DFT results

At the r²SCAN level, BaGa2S2Te2 in Cccm shows a density of 4.460 g/cm³, a mean distance to the nearest neighbour of 2.559 Å, a lattice constant a of 6.487 Å, a lattice constant b of 11.83 Å and a lattice constant c of 11.57 Å.
According to r2SCAN+U, elpasolite-type (NH4)2NaFeF6 has an electrons per atom (filled shells, Fe 3d) of 5.5, a band centre from the valence band top (filled shells, Fe 3d) of -4.93 eV, an electrons per atom (filled shells, N 2p) of 4.2, a band centre from the valence band top (filled shells, N 2p) of -6.60 eV, an electrons per atom (filled shells, H 1s) of 0.4 and a band centre from the valence band top (filled shells, H 1s) of -6.62 eV.